Calculated properties

| crystal | theory | remark | hole effective mass (harmonic mean over directions) [m0] |
|---|---|---|---|
| pyrochlore Ge2In2O7 | GLLB-SC | doubtful | 2.091 |